First-principles data

crystal & symmetry & case & method & result \\
\hline
Ga1 Ni1 Ti1 & P$\bar{6}$2m, hexagonal & - & r²SCAN & maximum on-site magnetic moment 0.16 μB; μ_0M_s 0.09 T; absolute DOS spin polarization at E$_F$ 52 %; energy change from FM to the most stable non-FM ordering 2 meV per magnetic atom \\
Pt2Si & I4/mmm & +3% biaxial strain in the (001) plane, other dimensions held & revPBE & lowest zone-centre optic mode frequency (negative when imaginary) 116.0 cm^-1 \\